First-principles data

r²SCAN+rVV10 predicts that La2Ge2Bi [Cmmm] has a D(EF) with spin-orbit interaction of 0.38 per eV per atom.
r²SCAN+rVV10 predicts that Hg2Br3F [C2/m] has an electron effective mass mn* (density of states) of 0.42 m0, a Nc at room temperature of 6.8e+18 cm^-3, an energy distance from the lowest conduction band to the next of 0.72 eV, an effective mass of holes of 2.6 m0, a hole density-of-states effective mass of 4.2 m0 and an effective DOS Nv (T = 300 K) of 2.2e+20 cm^-3.
r²SCAN+rVV10 gives the Li3IrIn4 (101) surface [I4/mmm] an E_surf of 0.9 J/m^2.
DFT (r2SCAN) gives SrCu2O3 [Cmmm] a magnitude of CQ(Cu) of 13.6 MHz and a highest-frequency Cu NQR line of 7.17 MHz.
DFT-PBEsol predicts that HfThCl8 [I-4m2] has a lowest zone-center optical phonon frequency (negative if imaginary) of 31.13 cm⁻¹.
DFT-PBEsol predicts that Co3GaC [Pm-3m] has a V/N of 10 Å³/atom.
r²SCAN+rVV10 with HSE06 band edges predicts that Pnma Ni2Si(101) on P42/mnm NiF2(110) (remark: this method failed a lab check: a barrier's change between two metals on one substrate) has an electron Schottky barrier of 2.46 eV and a hole Schottky barrier of 3.53 eV.
r²SCAN+D3(BJ) gives alpha-germanium nitride a V/N of 12 Å³/atom.
hybrid DFT (HSE06) gives BaMnGaF7 [C2/c] a computed bandgap of 5.2 eV.
r²SCAN+U gives KCeCr2O8 [P-3m1] a K 3p orbital occupancy per atom of 6.0, a normalized first moment of the occupied K 3p projected density of states about the VBM of -13.60 eV, a Ce 5d orbital occupancy per atom of 1.0, a normalized first moment of the occupied Ce 5d projected density of states about the VBM of -5.38 eV, a Ce 4f orbital occupancy per atom of 1.2 and a normalized first moment of the occupied Ce 4f projected density of states about the VBM of -0.33 eV.
r²SCAN shifted to the HSE06 gap predicts that Li3RhH4 [Cmcm] has a direct optical absorption onset E_onset at 10 μm⁻¹ of 1.20 eV and a maximum theoretical PV efficiency for a 0.5-micrometer-thick absorber (direct absorption only) of 28.4 %.
DFT (r2SCAN) gives BaZnAlSi2 [I-4m2] a real part of the dielectric function at 633 nm of 13 and an imaginary permittivity ε″ at 633 nm of 25.